Within r2SCAN, the (1-11) face of triclinic Ca32Ti7MoN32 (#1) (remark: may be polar) is found to have a γ_surf of 1.03 J m⁻². Within r2SCAN, tetragonal MgCdHg2Se4 (#121) (under uniaxial strain of +1.6% in the [100] direction, other dimensions fixed) is found to have a lowest optical-branch frequency at the BZ center (negative for an imaginary mode) of 22.45 cm⁻¹. Holes in InSe2 (C2/m) was studied in r²SCAN+SOC (remark: The undoped crystal's own electrons and holes change the coefficient by 10 μV/K or more up to 10¹⁸ per cm³ at 600 K and up to 10¹⁹ at 900 K, and the second set's often at heavier doping and lower temperature too. Those values, of which some even have their sign reversed, hang on the gap, and on giving electrons and holes the same relaxation time. r2SCAN usually makes a gap too narrow. HSE06 gives these bands a gap of 0.87 eV), where its 600 K Seebeck coefficient when doped to 1e+18 carriers per cubic centimeter equals 484 μV K⁻¹, its 600 K Seebeck coefficient when doped to 1e+19 carriers per cubic centimeter equals 420 μV K⁻¹, its 600 K Seebeck coefficient when doped to 1e+20 carriers per cubic centimeter equals 229 μV K⁻¹ and its 600 K Seebeck coefficient when doped to 1e+21 carriers per cubic centimeter equals 76 μV K⁻¹. Within r2SCAN, hexagonal TiOsP (#189) is found to have a reflectance (λ = 450 nm) of 53 %, a reflectance (λ = 550 nm) of 52 %, a reflectance (λ = 633 nm) of 52 % and a reflectance (λ = 650 nm) of 53 %. tetragonal SrMg2In2 (#139) was studied in r2SCAN, where its principal EFG component Vzz at the Sr site equals 2.58 ×10²¹ V/m², its Sr quadrupolar asymmetry parameter ηQ equals 0.00, its magnitude of the Sr quadrupole coupling constant equals 19.0 MHz, its highest NQR transition frequency for Sr equals 3.17 MHz, its principal EFG component Vzz at the Mg site equals -0.44 ×10²¹ V/m² and its Mg quadrupolar asymmetry parameter ηQ equals 0.00. Within r²SCAN+rVV10, an InGaAs2(100) [zincblende (110)]/Ba2PbO4(001) junction is found to have a work per unit area to separate the interface into two free surfaces of 0.701 J m⁻², a shortest interatomic distance across the interface of 1.77 Å and an interface dipole of 2.24 eV. orthorhombic La2Y3In (#65) was studied in r2SCAN, where its cell volume per atom equals 32.8 A^3/atom. La2CoGeO6 (P21/c) (at 600 K) was studied in r²SCAN+U, where its Λ_median of heat-carrying phonons equals 16 nm, its thermal-conductivity-weighted median phonon group velocity equals 2.9 km/s and its median lifetime of heat-carrying phonons equals 5.1 ps. Antisite Bi on the N sublattice in antiperovskite Ca3BiN was studied in r²SCAN with HSE06 band edges, where its (+1/0) donor level above the valence band equals 0.04 eV and its (+1/0) donor level below the conduction band equals 1.01 eV. Within SevenNet-l3i5+D3(BJ) (machine-learned potential), Sn4TiS4Se6 (P3m1) (+1.5% biaxial strain in the (0001) plane) is found to have a lowest optical-branch frequency at the BZ center (negative for an imaginary mode) of 13.80 cm⁻¹. Within r2SCAN, monoclinic Sc5Zr4N10 (#12) is found to have a C11 of 396 GPa, a C12 of 123 GPa, a C13 of 101 GPa, a C22 of 429 GPa, a C23 of 127 GPa and a C33 of 417 GPa. Within r2SCAN, orthorhombic CuFe2S3 is found to have a calculated Eg of 0.81 eV. Within r2SCAN, triclinic SrCaLaSbO6 (#2) is found to have a bulk modulus B0 of 131 GPa. TlEu2S3 (P-3m1) was studied in r²SCAN+rVV10, where its formation energy from the elements equals -1.85 eV/atom. Within r²SCAN+rVV10, C10H6N2O2 (P-1) is found to have a bulk modulus B0 of 14 GPa. hexagonal Fe3As (#194) was studied in r2SCAN, where its theoretical density equals 7.96 g cm⁻³, its signed distance to the hull of all other phases (positive above) equals 40 meV atom⁻¹, its E_coh equals 4.24 eV/atom and its density of states at the Fermi energy equals 0.54 per eV per atom.